r2SCAN with spin–orbit coupling gives CaFe4Al8 in I4/mmm a spin contribution to the magnetization of 0.48 T.

r2SCAN with spin–orbit coupling gives orthorhombic CoNi2Pd6 in Fmmm a spin contribution to the magnetization of 0.59 T.

r2SCAN with spin–orbit coupling gives rhombohedral Y3Fe2Co7 in R-3m a spin contribution to the magnetization of 0.93 T.

r2SCAN with spin–orbit coupling predicts that orthorhombic V12FeAl3 in Pmmm has a spin contribution to the magnetization of 0.12 T.

r2SCAN with spin–orbit coupling gives tetragonal ScVRh4Ga2 in P4/mmm a spin contribution to the magnetization of 0.19 T.

r2SCAN with spin–orbit coupling predicts that triclinic CuCrF6 in P-1 has a spin contribution to the magnetization of 0.12 T.

r2SCAN with spin–orbit coupling predicts that hexagonal TiCrB4 in P6/mmm has a spin contribution to the magnetization of 0.47 T.

r2SCAN with spin–orbit coupling predicts that tetragonal CoPd3Pt4 in I4/mmm has a spin contribution to the magnetization of 0.49 T.

r2SCAN with spin–orbit coupling gives V3WIr4 in Cmmm a spin contribution to the magnetization of 0.08 T.

r2SCAN with spin–orbit coupling gives ZrNiRhPt in Pmmm a spin contribution to the magnetization of 0.12 T.

r2SCAN with spin–orbit coupling gives YAg2F6 in C2/m a spin contribution to the magnetization of 0.08 T.

r2SCAN with spin–orbit coupling gives monoclinic CoNi2Ir in P2/m a spin contribution to the magnetization of 0.96 T.

r2SCAN with spin–orbit coupling gives FePt2Cu in I4/mmm a spin contribution to the magnetization of 0.86 T.

r2SCAN with spin–orbit coupling predicts that tetragonal ZrNiRu2B in P4/mmm has a spin contribution to the magnetization of 0.16 T.

r2SCAN with spin–orbit coupling gives C14 Ta2Ni3Si a spin contribution to the magnetization of 0.43 T.

r2SCAN with spin–orbit coupling gives cubic Nb4Co2C in Fd-3m a spin contribution to the magnetization of 0.42 T.

r2SCAN with spin–orbit coupling predicts that tetragonal MnNiPd2 in P4/mmm has a spin contribution to the magnetization of 1.13 T.

r2SCAN with spin–orbit coupling gives tetragonal HfVPd6 in P4/mmm a spin contribution to the magnetization of 0.15 T.

r2SCAN with spin–orbit coupling predicts that hexagonal diiron silicide in P-62m has a spin contribution to the magnetization of 1.45 T.

r2SCAN with spin–orbit coupling gives cubic V2CrMn in F-43m a spin contribution to the magnetization of 0.09 T.

r2SCAN with spin–orbit coupling predicts that Ti3CoAl3Ge2 in P-62m has a spin contribution to the magnetization of 0.17 T.

r2SCAN with spin–orbit coupling gives trigonal YMgCo2Ge2 in P-3m1 a spin contribution to the magnetization of 0.21 T.

r2SCAN with spin–orbit coupling predicts that Sc6Co5Zn in Immm has a spin contribution to the magnetization of 0.15 T.

r2SCAN with spin–orbit coupling gives Nb2Cr3Mn in R-3m a spin contribution to the magnetization of 0.38 T.